| compound | symmetry | method | absorption threshold for vertical transitions at α = 1 μm⁻¹ [eV] | calculated onset energy in excess of the band gap Eg [eV] | absorption threshold for vertical transitions at α = 10 μm⁻¹ [eV] | direct contribution to the absorption coefficient at 589 nm [per μm] | limiting efficiency of a 0.5-micrometre-thick solar cell based on the direct absorption spectrum [%] |
|---|---|---|---|---|---|---|---|
| 54R-ZnS | - | r²SCAN shifted to the HSE06 gap | 3.42 | 0.03 | 4.60 | 0.00 | 1.6 |
| cesium calcium indium chloride Cs2Ca2InCl7 | I4/mmm | r²SCAN+rVV10 shifted to the HSE06 gap | 5.37 | 0.09 | 5.51 | 0.00 | 0.0 |
| K2Pt(CN)6 | P-31m | r²SCAN shifted to the HSE06 gap | 7.42 | 0.13 | 7.64 | 0.00 | 0.0 |
| V3OF11 | P1 | r²SCAN+U+rVV10 shifted to the HSE06 gap | 3.00 | 0.05 | 3.28 | 0.00 | 4.0 |
| C14H16F2O2 | P-1 | r²SCAN+rVV10 shifted to the HSE06 gap | 5.37 | 0.08 | 5.54 | 0.00 | 0.0 |
| La2B4O9 | P-1 | r²SCAN shifted to the HSE06 gap | 6.98 | 0.09 | 7.35 | 0.00 | 0.0 |
| C8H5BF3IO4 | P-1 | r²SCAN+rVV10 shifted to the HSE06 gap | 4.90 | 0.56 | 5.12 | 0.00 | 0.0 |
| C12H18NiO4 | P-1 | r²SCAN+rVV10 shifted to the HSE06 gap | 4.05 | 0.40 | 4.54 | 0.00 | 0.0 |